Simulation summary

formula, symmetry, functional, remark, total spin moment [μB/formula unit]
TlScTe2, R-3m, r2SCAN+rVV10, -, 0.00
Ir2RuGe7, "I4/mmm, #139", DFT (r2SCAN), -, 0.00
YSe2, "Immm, #71", r2SCAN+rVV10, -, 0.00
Co3Pd, "P-6m2, #187", DFT (PBE), -, 5.42
TiV2Ag4, I4mm, DFT (PBEsol), another spin order may be lower, 2.54
Sm4O4Se3, "Amm2, #38", DFT (r2SCAN), 4f moments left out, 0.00
CrLi2F6, "P42/mnm, #136", DFT (r2SCAN), -, 2.00
Ni3Au3Co, "Imm2, #44", DFT (r2SCAN), another spin order may be lower, 3.55
FeMo2, "Fmmm, #69", DFT (PBE), doubtful; another spin order may be lower, 2.08
SnCoGe, "F-43m, #216", DFT (r2SCAN), -, 0.00
ZnMnCr2F8, "C2/m, #12", DFT (PBEsol), not the ground state, 13.00
LiNbO3-type SnZnO3, -, r2SCAN+rVV10, -, 0.00
AgIrF7, Imma, DFT (r2SCAN), -, 1.76
MnCaCl4, "I41/a, #88", r2SCAN+U+rVV10, -, 0.00
WLi4O5, "I4, #79", DFT (r2SCAN), -, 0.00
CrF3, "Imma, #74", r2SCAN+U, -, 0.00
CuGeSiP3, "Cc, #9", DFT (r2SCAN), -, 0.00
CoLa2Ba2Te2O12, "R-3, #148", r2SCAN+U, -, 0.00
SnCrO4, "Cmmm, #65", DFT (PBEsol), -, 2.00
Y2C electride, -, r2SCAN+D4, -, 0.29
KCu3S2, P-3m1, DFT (r2SCAN), -, 0.00
Ag2SiS3, "P21/c, #14", r2SCANh, -, 0.00
Mn2MgSeF4, "P-4m2, #115", r2SCAN+U, -, 0.00
Sn3As2Te6, R-3m, r2SCAN+rVV10, -, 0.00